compound & space group & theory & result \\
\hline
monoclinic disulfur dinitride & P2$_{1}$/c, #14 & rev-vdW-DF2 & conventional cell volume (8 atoms) 129.9 Å³ \\
cubic VNaN$_{2}$ & Fd$\bar{3}$m, #227 & hybrid DFT (HSE06) & conventional cell volume 537.9 Å³; number of atoms in the cell 32; volume per atom 16.81 Å³ \\
hexagonal Mg$_{3}$BaSe$_{4}$ & P6$_{3}$/mmc, #194 & DFT (PBE) & conventional cell volume (16 atoms) 387.4 Å³ \\
orthorhombic FeCr$_{2}$ & Fmmm, #69 & DFT (r2SCAN) & unit cell volume (12 atoms) 136.2 Å³; volume per atom 11.35 Å³ \\
fluorite-type tin dioxide & Fm$\bar{3}$m, #225 & hybrid DFT (HSE06) & cell volume (12 atoms) 129.1 Å³ \\
tetragonal magnesium oxide & P4$_{2}$/mnm, #136 & BLYP+D3 & cell volume 103.4 Å³; number of formula units Z 4 \\
tetragonal Ag$_{3}$Ti$_{5}$ & P$\bar{4}$m2, #115 & DFT (r2SCAN) & cell volume 135.0 Å³; number of formula units Z 1 \\
monoclinic Al$_{3}$MgSc$_{6}$ & P2$_{1}$/m, #11 & DFT (r2SCAN) & volume of the conventional unit cell (20 atoms) 422.6 Å³ \\